In4CdAs4Se (space group R3m, no. 160), C dopant on an As site, under growth conditions most conducive to the defect, on the 3a site at (0, 0, 0.25) by r2SCAN+rVV10 with HSE06 band edges → defect formation energy with E_F halfway between the VBM and CBM 2.35 eV